First-principles data

Formula, Symmetry, Case, Theory, Remark, Result, measured
InBPAs, "R3m, no. 160", -, DFT-r2SCAN, -, formation energy -0.02 eV per atom, -
NiPt5Fe2, "I4/mmm, no. 139", -, PET-OMat-S (machine-learned potential), -, volume 14.3 Å³ per atom, -
SiSe2 (silicon(IV) selenide), "P2_1/c, no. 14", "V_Se center, 4e Wyckoff site, (x, y, z) = (0.16, 0.03, 0.2)", DFT-HSE06, further charges may be stable, transition level above valence band (+2/0) 0.23 eV; transition level below conduction band (+2/0) 2.86 eV, -
Ca2LaNbO6, "R3, no. 146", (0001) plane strained biaxially by +2%, DFT-r2SCAN, without LO-TO splitting, highest zone-center phonon frequency 710 cm⁻¹, -
Y3In5, Cmmm, -, DFT-r2SCAN, -, volume 25.6 Å³ per atom, -
LaMgCuP2, "P3m1, no. 156", calculated at 300 K, DFT-r2SCAN, -, lattice thermal conductivity 2.1 W/(m K); isotopically pure lattice thermal conductivity 2.1 W/(m K); lattice thermal conductivity in 100 nm grains 1.7 W/(m K); lattice thermal diffusivity 1.1 mm²/s; isochoric heat capacity 1.84 MJ/(m³ K); heat capacity weighted anharmonic linewidth percent of frequency 3.4, -
VRh2Pt, Amm2, -, DFT-r2SCAN, -, colour CIELAB (L*) 88; colour CIELAB (a*) -1; colour CIELAB (b*) -1; colour CIELAB (C*) 1, -
Zr6FeZn2, P-62m, -, DFT-r2SCAN, -, field gradient Vzz (Fe) 7.06 ×10²¹ V/m²; field gradient's asymmetry (Fe) 0.00; field gradient Vzz (Zn) 6.32 ×10²¹ V/m²; field gradient's asymmetry (Zn) 0.00; quadrupole coupling size (Zn) 18.7 MHz; highest NQR line (Zn) 5.60 MHz, -
(101)-oriented tetragonal yttrium orthoniobate surface, "I4_1/a, no. 88", "terminated by YO over O, O, Nb, O, O, Nb, O, O, YO and O", DFT-r2SCAN, -, outer atoms move out from slab middle (Y) -0.28 Å; outer atoms move out from slab middle (O) 0.10 Å, -
ordered Hg0.75Cd0.25Te, "Pmn2_1, no. 31", -, r2SCAN+SOC, "The undoped crystal's own electrons and holes change the coefficient by 10 μV/K or more up to 10¹⁹ per cm³ at 300 K, up to 10¹⁹ at 600 K and up to 10²⁰ at 900 K, and the second set's often at heavier doping and lower temperature too. Those values, of which some even have their sign reversed, hang on the gap, and on giving electrons and holes the same relaxation time. r2SCAN can close a real gap", "undoped Seebeck coefficient (a, 300 K) -71 μV/K; undoped Seebeck coefficient (a, 600 K) -68 μV/K; undoped Seebeck coefficient (a, 900 K) -66 μV/K; undoped Seebeck coefficient (b, 300 K) -70 μV/K; undoped Seebeck coefficient (b, 600 K) -68 μV/K; undoped Seebeck coefficient (b, 900 K) -64 μV/K", -
K3Zn2HF6, "I4/mmm, no. 139", -, DFT-r2SCAN, -, electron density of states mass 0.59 m_e; effective density of conduction states at 300 K 1.1e+19 per cm³; distance to the next conduction band 1.81 eV; hole mass 4.5 m_e; hole density of states mass 5.6 m_e; effective density of valence states at 300 K 3.4e+20 per cm³, -
LuCoC2, "Amm2, no. 38", -, r2SCAN+rVV10, -, spin moment of Co 0.00 μB, -
Ni2IrB, Cmcm, -, DFT-r2SCAN, -, shear modulus 88.1 GPa; Young's modulus 239 GPa; Poisson ratio 0.35; density 13 g/cm³; hydrostatic bulk modulus 272 GPa; universal anisotropy index 0.70, -
La4RhSi, "C2/c, no. 15", -, DFT-r2SCAN, -, absorption of a small sphere in water (400 to 700 nm) 16 μm²/μm³; absorption of a small sphere in water (700 to 1350 nm) 5.2 μm²/μm³, -
BaHfSe3, "C222_1, no. 20", -, r2SCAN+rVV10, -, sunlight absorbed by an opaque piece 72 %; daylight through a 10 nm film 65 %; width of hyperbolic range 0.00 eV; mean interband ε2 from 800 to 2500 nm 5.1, -
Sr3Fe2SnO9, "P-3m1, no. 164", -, r2SCAN+U, -, "sizes of spin moments (with spin-orbit coupling, Fe) 3.50 μB; net spin moment (with spin-orbit coupling) 8.00 μB per formula unit", -
SrCa2SnN, "P4/mmm, no. 123", -, r2SCAN+rVV10, -, states at the Fermi level 0.60 per eV per atom, -
BaNbF6, "R-3m, no. 166", -, DFT-r2SCAN, -, energy above hull 45 meV/atom; cohesive energy 5.37 eV/atom; density 4.70 g/cm³, -
Ta4NbW, P4/mmm, -, PBEsol+SOC, -, plasma energy 7.1 eV; root mean square Fermi speed 0.55 ×10⁶ m/s; coupling weighted logarithmic mean phonon energy 14 meV; coupling weighted root mean square phonon energy 16 meV; lambda times mean square phonon energy 180 meV²; phonon energy below which half of lambda lies 15 meV, -
CaAu2F8, "I422, no. 97", hole carriers, r2SCAN+SOC, -, highest power factor over relaxation time (300 K) 19 ×10¹⁰ W/(m K² s); highest power factor over relaxation time (600 K) 27 ×10¹⁰ W/(m K² s); highest power factor over relaxation time (900 K) 26 ×10¹⁰ W/(m K² s), -
Cs2Rb3LiI6, "C2/m, no. 12", -, r2SCAN+rVV10, -, quadrupole coupling size (Li) 0.060 MHz; highest NQR line (Li) 0.030 MHz, -
Sc5RuGa4, "P4/mmm, no. 123", -, DFT-r2SCAN, -, permittivity at 633 nm (ε1) 0.45; permittivity at 633 nm (ε2) 28, -
YNi3, "R-3m, no. 166", -, DFT-r2SCAN, -, net magnetic moment 0.17 μB per atom, saturation moment per atom = 0.03 μB (magnetic measurement)
Ca9O2F14, "P-3, no. 147", -, DFT-r2SCAN, -, rms displacement along one axis at 298 K (Ca) 0.085 Å; rms displacement along one axis at 298 K (O) 0.084 Å; rms displacement along one axis at 298 K (F) 0.105 Å, -
Ag2Ga2Te3S, C2, at 300 K, r2SCAN+rVV10, -, lattice thermal conductivity 0.74 W/(m K); isotopically pure lattice thermal conductivity 0.74 W/(m K); lattice thermal conductivity in 100 nm grains 0.58 W/(m K); lattice thermal diffusivity 0.52 mm²/s; isochoric heat capacity 1.43 MJ/(m³ K); heat capacity weighted anharmonic linewidth percent of frequency 4.2, -
Sr2Ag4AuZn3, "P-4m2, no. 115", -, DFT-r2SCAN, -, nearest neighbours (Ag–Zn) 2.54 Å; nearest neighbours (Ag–Au) 2.72 Å; nearest neighbours (Sr–Ag) 3.44 Å, -
Bi5Sn2O12, "C2/m, no. 12", -, DFT-r2SCAN, -, mean Bader basin volume (Bi) 18.2 Å³; mean Bader basin volume (Sn) 10.0 Å³; mean Bader basin volume (O) 14.5 Å³, -
MnPt5Ge, "P4/mmm, no. 123", -, DFT-r2SCAN, -, shear modulus 78 GPa; Young's modulus 209 GPa, -
Bi2GeS, "I-42d, no. 122", at the lattice parameters of Tl2GeS, DFT-HSE06, -, density of states within about 0.2 eV of the Fermi level 0.414 states/eV per atom, -
TiCrAl6, "P4/mmm, no. 123", -, DFT-r2SCAN, -, elastic constant (C11) 196 GPa; elastic constant (C12) 81.1 GPa; elastic constant (C13) 50.4 GPa; elastic constant (C33) 232 GPa; elastic constant (C44) 103 GPa; elastic constant (C66) 128 GPa, -
fluoborite (Mg3(BO3)F3), -, -, DFT-r2SCAN, -, strongest infrared line 1249 cm-1; strongest infrared line's intensity 2002 km/mol; total infrared intensity 4875 km/mol; highest polar longitudinal frequency 1342 cm-1, -
Cu2U3Se7, "P6_3, no. 173", -, DFT-r2SCAN, -, effective density of valence states at 300 K 1.3e+19 per cm³; distance to the next valence band of its spin 0.06 eV; distance to the valence top of the other spin 0.04 eV, -